TaNbSe₃ (P2₁/m), substitutionally disordered alloy; r2SCAN meta-GGA; ΔE_mix -9.4 meV atom⁻¹; interaction parameter Ω -0.094 eV per shared site; density 8.22 g/cm³; excess volume over the linear Vegard interpolation between end members 0.6 %
Pt₀.₇₅Sc₂.₂₅In (Pm3̄m), substitutionally disordered alloy; r2SCAN meta-GGA (remark: The cell didn't keep the structure that is given, since its atoms moved up to 2.8 Å from their sites and it was strained by 13%, so its values are those of a distorted form); ΔE_mix -296.1 meV atom⁻¹; interaction parameter Ω -2.106 eV per shared site; net spin magnetization 0.02 μB/atom; density 6.90 g/cm³; excess volume over the linear Vegard interpolation between end members 5.1 %
Sr2V0.75Fe0.25O4 (I4/mmm), random alloy; r²SCAN+U (remark: One of its two starts of the spins gave no result, and may have been far lower, so its energies are only upper limits); ΔE_mix -27.7 meV atom⁻¹; interaction parameter Ω -1.035 eV per shared site; density 5.18 g/cm³; excess volume over the linear Vegard interpolation between end members 0.3 %
SrGaAl₃O₇ (C2/c), substitutionally disordered alloy; r2SCAN meta-GGA; ΔE_mix 2.4 meV atom⁻¹; interaction parameter Ω 0.038 eV per shared site; density 3.63 g/cm³; excess volume over the linear Vegard interpolation between end members 0.0 %
Cd₀.₇₅Ag₀.₂₅S (P6₃mc), substitutionally disordered alloy; r²SCAN+rVV10; ΔE_mix 36.2 meV atom⁻¹; interaction parameter Ω 0.386 eV per shared site; net spin magnetization 0.00 μB/atom; density 4.88 g/cm³; excess volume over the linear Vegard interpolation between end members 0.4 %
Zr₁.₅Hf₀.₅Si (I4/mcm), substitutionally disordered alloy; r2SCAN meta-GGA; ΔE_mix 2.3 meV atom⁻¹; interaction parameter Ω 0.019 eV per shared site; density 7.34 g/cm³; excess volume over the linear Vegard interpolation between end members 0.0 %
RhAl0.5Zn0.5 (Pm-3m), random alloy; r2SCAN meta-GGA; ΔE_mix -55.8 meV atom⁻¹; interaction parameter Ω -0.446 eV per shared site; density 9.37 g/cm³; excess volume over the linear Vegard interpolation between end members -0.3 %
Pt₁.₅Pd₀.₅Al₃ (P3̄m1), substitutionally disordered alloy; r2SCAN meta-GGA; ΔE_mix -0.9 meV atom⁻¹; interaction parameter Ω -0.012 eV per shared site; density 8.90 g/cm³; excess volume over the linear Vegard interpolation between end members 0.0 %
V3Ge0.75As0.25 (Pm-3n), random alloy; r2SCAN meta-GGA; ΔE_mix -1.1 meV atom⁻¹; interaction parameter Ω -0.023 eV per shared site; net spin magnetization 0.00 μB/atom; density 7.10 g/cm³; excess volume over the linear Vegard interpolation between end members 0.1 %
Gd₀.₇₅Y₁.₂₅WO₆ (P2₁2₁2₁), substitutionally disordered alloy; r2SCAN meta-GGA; ΔE_mix 0.9 meV atom⁻¹; interaction parameter Ω 0.017 eV per shared site; density 7.13 g/cm³; excess volume over the linear Vegard interpolation between end members 0.0 %
LaDyO₃ (Ia3̄), substitutionally disordered alloy; r2SCAN meta-GGA; ΔE_mix 25.0 meV atom⁻¹; interaction parameter Ω 0.250 eV per shared site; density 7.01 g/cm³; excess volume over the linear Vegard interpolation between end members -0.2 %
Be₀.₆₂₅Zn₀.₃₇₅SiN₂ (Pna2₁), substitutionally disordered alloy; r2SCAN meta-GGA; ΔE_mix 43.9 meV atom⁻¹; interaction parameter Ω 0.750 eV per shared site; density 3.94 g/cm³; excess volume over the linear Vegard interpolation between end members 0.7 %
Nb₁.₂₈₆Hf₃.₇₁₄Te₄ (I4/m), substitutionally disordered alloy; r2SCAN meta-GGA; ΔE_mix -20.4 meV atom⁻¹; interaction parameter Ω -0.192 eV per shared site; density 10.11 g/cm³; excess volume over the linear Vegard interpolation between end members -0.3 %
Hf0.5Sc0.5Ge2 (Cmcm), random alloy; r2SCAN meta-GGA; ΔE_mix -16.9 meV atom⁻¹; interaction parameter Ω -0.203 eV per shared site; density 7.89 g/cm³; excess volume over the linear Vegard interpolation between end members -0.4 %
Cu₀.₈₇₅Ag₀.₁₂₅GaS₂ (I4̄2d), substitutionally disordered alloy; r2SCAN meta-GGA; ΔE_mix 6.1 meV atom⁻¹; interaction parameter Ω 0.221 eV per shared site; density 4.45 g/cm³; excess volume over the linear Vegard interpolation between end members 0.0 %
Y₃.₇₅Lu₁.₂₅Ge₃ (P6₃/mcm), substitutionally disordered alloy; r2SCAN meta-GGA; ΔE_mix 5.3 meV atom⁻¹; interaction parameter Ω 0.045 eV per shared site; density 6.50 g/cm³; excess volume over the linear Vegard interpolation between end members 0.1 %